{"compound": "trigonal tungsten aluminum silicide WAlSi", "space_group": "P3₂12, #153", "method": "r2SCAN meta-GGA", "plasma frequency ωp [eV]": 3.17, "r.m.s. Fermi speed [×10⁵ m/s]": 3.28, "resistivity–mean free path product (ρλ) [×10⁻¹⁶ Ω m²]": 18.0, "ħω_p,min [eV]": 2.58, "max. plasma freq. [eV]": 4.10, "ρλ along the most favorable axis [×10⁻¹⁶ Ω m²]": 12.0}